Computed values

When YNb₂Ir₂ in I4/mmm is calculated with r²SCAN, the intraband plasma frequency is 4.20 eV, the Fermi-surface rms average of vF is 4.57 ×10⁵ m/s, the bulk resistivity × electron mean free path is 13.8 ×10⁻¹⁶ Ω m², the lowest free-carrier plasma energy is 3.81 eV, the maximum Drude plasma frequency is 4.38 eV and the figure of merit ρλ along the optimal transport axis is 13.0 ×10⁻¹⁶ Ω m².

When ScAs3O9 in Cc is calculated with r²SCAN, the mean on-site interatomic force constant (IFC) for Sc is 246 N/m, the mean on-site interatomic force constant (IFC) for As is 784 N/m and the mean on-site interatomic force constant (IFC) for O is 292 N/m.

We ran r²SCAN on La₂Rh₅Ga₂Sn in P4/mbm and found that its number of 5d electrons per lanthanum atom in filled states is 2.1, its occupied La 5d band center relative to the Fermi level is -3.05 eV, its number of 4f electrons per lanthanum atom in filled states is 0.2, its occupied La 4f band center relative to the Fermi level is -2.11 eV, its number of 4d electrons per rhodium atom in filled states is 8.4 and its occupied Rh 4d band center relative to the Fermi level is -2.39 eV.

We ran PBEsol+DMFT on Co₅In₂Ni in R3m ((101̄0) biaxial strain, ε = -2%) and found that its largest paramagnetic-state d-shell local moment at long times is 1.200 Bohr magnetons, its largest equal-time local magnetic moment of any d shell is 1.739 Bohr magnetons and its quasiparticle mass enhancement 1/Z is 2.703.

We ran r2SCAN+rVV10 on C₅H₉FN₂O₃ in P2₁2₁2₁ and found that its distance to the convex hull is 164 meV atom⁻¹, its E_coh per atom is 4.54 eV per atom and its volumetric mass density is 1.51 g/cm^3.

When Nb(110) in contact with TaN-terminated Ta₂N(101̄1) (ε-Fe2N type) is calculated with r2SCAN+rVV10, the work of separation W_sep is 3.59 J m-2, the adhesion work (no more than twice the surface energy of the metal) is 3.59 J m-2, the contact angle is 63 degrees and the interlayer distance at the interface is 1.79 Å.

We ran r²SCAN on Ti₂PdSb₃ in P4̄m2 and found that its lowest zone-center optical phonon frequency (negative if imaginary) is 60.73 cm-1.

We ran r²SCAN on CrFeAl in P3m1 and found that its max. atomic moment is 2.81 Bohr magnetons, its saturation magnetization is 0.17 T and its magnitude of the spin polarization at the Fermi level is 35 %.

When Ag₂FeSnSe₄ in I4̄2m is calculated with Boltzmann equation in r2SCAN (remark: without scattering by spins), the ratio of largest to smallest principal lattice thermal conductivity at 300 K from the phonon Boltzmann equation at the r²SCAN level is 1.24, the κ_lat along the lowest-conductivity axis (T = 300 K, BTE, r²SCAN) is 0.96 W/m·K and the BTE-calculated mean phonon thermal conductivity κph at 300 K using the r²SCAN functional is 1.11 W/m·K.

When TlCdAsTe3 in P21/m is calculated with r2SCAN+rVV10, the abs(CQ) for As is 47.2 MHz and the highest-frequency As NQR line is 25.1 MHz.

When La₂ZnSb₄ in P4̄m2 is calculated with r2SCAN+rVV10, the average net Bader charge per La atom is 1.52 e, the average net Bader charge per Zn atom is 0.07 e and the average net Bader charge per Sb atom is -0.78 e.

We ran r²SCAN on PrNiIn4 in Cmcm and found that its ratio of absorption cross-section to particle volume for a small sphere suspended in water at wavelengths of 400 to 700 nm is 12 μm²/μm³ and its ratio of absorption cross-section to particle volume for a small sphere suspended in water at wavelengths of 700 to 1350 nm is 4.4 μm²/μm³.

We ran r²SCAN on IrCuSn4 in I41/amd and found that its wavelength of the dip in reflectivity is 740 nm and its reflectivity at the dip is 61 %.

When NiMn₂(PO₄)₃ in C2 is calculated with r2SCAN+U and HSE06, the high-frequency dielectric constant ε∞ is 3.82, the ionic part of the relative permittivity is 5.05, the refractive index is 1.95, the birefringence Δn is 0.046, the optical reflectivity at photon energies below Eg is 0.104 and the high-frequency polarizability α∞ is 24.1 Å³ per formula unit.

When Mn₄Co₈GaSi₃ in R3̄m is calculated with r²SCAN, the saturation magnetization is 1.26 T and the spin polarization of the density of states at the Fermi level is 84 %.

When MgPtGa in P6₃/mmc is calculated with r²SCAN, the dNN(Pt–Ga) is 2.52 Å and the dNN(Mg–Pt) is 2.92 Å.